Computed values

Crystal	Symmetry	Theory	Long-wavelength index of refraction	High-frequency dielectric constant	Refractive index at 589 nm	Long-wavelength birefringence	Birefringence at a wavelength of 589 nm	Constringence
Cm₂(CN₂)₃	C2/m	r²SCAN shifted to the HSE06 gap	2.16	4.65	2.23	0.730	0.820	20